Within r2SCAN meta-GGA, Nb2CuGa3 (P63/mmc) is found to have a mean Bader charge (Nb) of 0.68 e, a mean Bader charge (Cu) of -0.46 e and a mean Bader charge (Ga) of -0.30 e.
SeTa2Te2 (C2/m, no. 12) was studied in r²SCAN+rVV10, where its mean Bader charge (Ta) equals 0.98 e, its mean Bader charge (Te) equals -0.56 e and its mean Bader charge (Se) equals -0.84 e.
Within r2SCAN meta-GGA, AsCeOSe2 (P21/m, no. 11) is found to have a mean Bader charge (Ce) of 2.08 e, a mean Bader charge (As) of 0.54 e, a mean Bader charge (O) of -1.30 e and a mean Bader charge (Se) of -0.66 e.
Within r2SCAN meta-GGA, Br2C3Ca3 (Cmcm, no. 63) is found to have a mean Bader charge (Ca) of 1.50 e, a mean Bader charge (C) of -0.96 e and a mean Bader charge (Br) of -0.82 e.
Ni2ScZn (I4/mmm, no. 139) was studied in r2SCAN meta-GGA, where its mean Bader charge (Sc) equals 1.52 e, its mean Bader charge (Ni) equals -0.72 e and its mean Bader charge (Zn) equals -0.08 e.
Within r2SCAN meta-GGA, Fe4GeNi15 (P4/mmm, no. 123) is found to have a mean Bader charge (Fe) of 0.53 e, a mean Bader charge (Ni) of -0.15 e and a mean Bader charge (Ge) of 0.16 e.
Within r2SCAN meta-GGA, ZrNi15Si4 (P4/mmm) is found to have a mean Bader charge (Zr) of 1.54 e, a mean Bader charge (Ni) of -0.22 e and a mean Bader charge (Si) of 0.43 e.
Within r²SCAN+U, K2Co3(SO4)3(OH)2·2H2O (Cmc21) is found to have a mean Bader charge (K) of 0.90 e, a mean Bader charge (Co) of 1.48 e, a mean Bader charge (H) of 0.62 e, a mean Bader charge (S) of 4.07 e and a mean Bader charge (O) of -1.38 e.